First-principles data

Crystal  Space group  Functional  Result
CuFeF5  P-1, No. 2  r2SCAN+U  bandgap pressure coefficient α_P 4.9 meV/GPa; calculated band gap volume deformation potential -0.16 eV; calculated direct band gap deformation potential ∂E_g,dir/∂ln V -0.31 eV; log-log slope of magnetic moment versus volume -0.01; bulk modulus 32.8 GPa
Na5V3Cl12  P-62m  DFT-r2SCAN  mean combined spin moment of each V atom and the polarization it induces 2.67 μB